First-principles data

Formula, Space group, Functional, Spin-orbit split-off energy [eV], Valence-band spin-splitting energy [meV], Linear-in-k valence-band spin-splitting parameter [eV Å], Conduction-band spin splitting [meV], Conduction band spin splitting parameter α_c [eV Å]
lanthanum actinium zirconium oxide La3AcZr4O14, No. 166, r²SCAN + SOC, 0.071, 0.00, 0.00, 0.00, 0.00
rubidium potassium aluminum chloride Rb2KAlCl6, No. 225, r²SCAN + SOC, 0.066, 0.00, 0.00, 0.00, 0.00